- Dy3Ge13Rh4 (space group #223): DFT-r2SCAN cell volume 717.6 Å³, number of atoms in the cell 40
- CmFe3Si2 (space group #191): DFT-r2SCAN cell volume 87.60 Å³, number of atoms in the cell 6, volume per atom 14.60 Å³
- ClPZn2 (space group #122): PBEsol+D3(BJ) cell volume 331.1 Å³, number of formula units Z 4, volume per atom 20.69 Å³
- Ag3La (space group Fm-3m): PET-OMAD-S (machine-learned potential) cell volume (16 atoms) 355.8 Å³